First-principles data

Q: What does r2SCAN+rVV10 give for C₁₃H₁₈N₂O₆ [P1̄]?
A: The ⟨q_Bader⟩(C) is 0.45 e, the ⟨q_Bader⟩(H) is 0.24 e, the ⟨q_Bader⟩(O) is -1.26 e and the ⟨q_Bader⟩(N) is -1.32 e.

Q: What does DFT (r2SCAN) give for Ti₄GeSi [P4/mcc]?
A: The number of electrons in occupied 3p states per Si atom is 3.1 and the Si 3p-band center vs. EF (occupied states) is -3.36 eV.

Q: What does r2SCAN+rVV10 give for a film of cubic CdTe (110) on orthorhombic YF₃ (111)?
A: The W_sep is 0.490 J/m^2, the shortest nearest-neighbour distance across the interface is 2.40 Å and the dipole potential step across the interface is -0.0482 eV.

Q: What does DFT (r2SCAN) give for CoNi₃Si₈ [Pm3̄m]?
A: The Co 3d partial density of states at the Fermi level per eV per Co atom is 0.11, the Ni 3d partial density of states at the Fermi level per eV per Ni atom is 0.13 and the Si 3p partial density of states at the Fermi level per eV per Si atom is 0.086.

Q: What does DFT (r2SCAN) give for Sc₂MgPd₄Zn [R3̄m]?
A: The R at λ = 450 nm is 37 %, the R at λ = 550 nm is 44 %, the R at λ = 633 nm is 47 % and the R at λ = 650 nm is 47 %.

Q: What does DFT (r2SCAN) give for BaAg2InSn [Imm2]?
A: The Fermi-level DOS including spin-orbit effects is 0.45 per eV per atom.

Q: What does DFT (r2SCAN) give for La₂RuIr₃Si₄ [P4̄m2]?
A: The electric field gradient Vzz at La is 3.17 ×10²¹ V/m², the asymmetry parameter of the electric field gradient at La is 0.49, the La NQCC (absolute value) is 15.8 MHz, the highest NQR transition frequency for La is 3.30 MHz, the electric field gradient Vzz at Ru is 8.87 ×10²¹ V/m² and the asymmetry parameter of the electric field gradient at Ru is 0.00.

Q: What does DFT (r2SCAN) give for AgZn₂In₂ [C2/c]?
A: The Im ε_inter at ħω = 0.5 eV is 106, the Im ε_inter at ħω = 0.75 eV is 82, the Im ε_inter at ħω = 1 eV is 59, the Im ε_inter at ħω = 1.25 eV is 43, the Im ε_inter at ħω = 1.5 eV is 34 and the Im ε_inter at ħω = 2 eV is 21.

Task: estimate the DFT (r2SCAN) result for Ti3Ta2C4 [C2/m].
Answer: maximum ρλ over the transport axes 29.9 ×10⁻¹⁶ Ω m²

Q: What does DFT (r2SCAN) give for La2NpTaN6 [P21/c]?
A: The average QTAIM atomic volume of La is 18.4 Å3, the average QTAIM atomic volume of Np is 13.5 Å3, the average QTAIM atomic volume of Ta is 9.8 Å3 and the average QTAIM atomic volume of N is 13.1 Å3.

Q: What does HSE06 (on a learned potential's structures, which DFT didn't relax again where its forces were small, with any size correction from that potential's own relaxations, and in HSE06's lattice) give for TiV₂O₆ [Cm]?
A: The Em (Cu_i, lowest-barrier path, HSE06) is 0.421 eV.

Task: estimate the DFT-PBEsol result for ZrGaIn₂ [I4/mmm].
Answer: stiffness matrix element C13 46.82 GPa, stiffness matrix element C33 172.5 GPa, stiffness matrix element C44 66.09 GPa, Poisson's ratio (Hill) 0.228, vL (polycrystal) 4.730 km/s and aggregate shear-wave velocity VS 2.808 km/s

Q: What does DFT (r2SCAN) give for Ag₂Zn₂Al₃ [C2/m]?
A: The unscreened intraband plasma energy is 6.75 eV, the minimum unscreened plasma energy over polarizations is 5.30 eV, the lowest plasmon frequency is 13.03 eV, the plasmonic FOM (−Re ε/Im ε) at 633 nm is 0.58, the percentage of solar radiation absorbed by an opaque slab is 23 % and the daylight transmittance of a 10 nm film is 11 %.

Task: estimate the DFT (r2SCAN) result for Sc₃RhO₆ [R3̄].
Answer: ΔHf -3.1 eV per atom

Task: estimate the mBEEF result for BaHfN₂ [I4̄2d].
Answer: electron effective mass m* 0.85 m_e

Task: estimate the DFT (LDA) result for Hf3S3Se2Te [R3].
Answer: electron effective mass m* 0.51 m_e

Task: estimate the DFT (r2SCAN) result for NbFeIrAl [F4̄3m].
Answer: average QTAIM atomic volume of Nb 12.7 Å3, average QTAIM atomic volume of Fe 13.6 Å3, average QTAIM atomic volume of Ir 24.9 Å3 and average QTAIM atomic volume of Al 6.3 Å3

Q: What does DFT (r2SCAN) give for MoCr2Si6 [C222] (at 300 K)?
A: The size of cubic forces relative to harmonic forces in per cent for classical thermal motion is 11, the four-phonon percentage of the total scattering rate of heat-carrying phonons is 4 and the percentage contribution of tunneling to thermal conductivity is 1.

Q: What does r2SCAN + SOC give for electrons in the conduction band of bismuth sulfate [R3̄]?
A: The largest ratio of power factor to scattering time at 300 K is 4.9 ×10¹⁰ W/(m K² s), the largest ratio of power factor to scattering time at 600 K is 4.5 ×10¹⁰ W/(m K² s) and the largest ratio of power factor to scattering time at 900 K is 3.9 ×10¹⁰ W/(m K² s).

Q: What does DFT (r2SCAN) give for CaTi2Pt2 [I4/mmm] (remark: metallic, and in good metals electrons carry most of the heat)?
A: The B/G ratio is 2.84, the longitudinal sound velocity vL is 4.55 km/s, the transverse elastic wave velocity vt is 2.23 km/s, the average speed of sound is 2.50 km/s, the Debye characteristic temperature is 274 K and the minimal lattice thermal conductivity (k_min) is 0.68 W/m-K.

Q: What does DFT (r2SCAN) give for BaCa₂Pd₂ [C2/m]?
A: The real permittivity ε′ at 633 nm is -3.9 and the imaginary relative permittivity (2nk) at 633 nm is 9.8.

Q: What does r2SCAN+rVV10 give for NiAl₂S₄ [P3̄m1]?
A: The maximum magnetic moment on an individual atom is 1.43 μB, the saturation magnetization is 0.00 T and the min(E_non-FM) − EFM is -3 meV per magnetic atom.

Task: estimate the r2SCAN+rVV10 result for V₃Mn₂Ru [P4/mmm].
Answer: mean atomic volume 13 Å³ per atom

Task: estimate the DFT-PBEsol result for the (001) surface of pentamagnesium digallide [C2/c] (4.5 Å film).
Answer: average nearest-neighbor distance 2.777 Å, vertical distance between the film's topmost and bottommost nuclei 2.868 Å and shortest interatomic distance d_min 2.758 Å